formula & symmetry & theory & slope of ln(magnetic moment) vs. ln(volume) & modulus of hydrostatic compression [GPa] \\
\hline
tetragonal Au2Pd5Mo & #139 & r²SCAN & 3.35 & 184 \\
tetragonal NiFe8 & #139 & r²SCAN & 0.49 & 184 \\
hexagonal Co6ScAs4 & #187 & r²SCAN & 3.06 & 160 \\
MoPt6Au & P4/mmm & r²SCAN & 4.12 & 255 \\
triclinic W2Ta4Ti5 & #2 & r²SCAN & 9.88 & 157 \\
orthorhombic CrCe2N3 & #71 & r²SCAN & 1.10 & 176 \\
ZrMnPt6 & P4/mmm & r²SCAN & 0.38 & 231 \\
monoclinic InCo2La8 & #12 & r²SCAN & 2.46 & 31.4 \\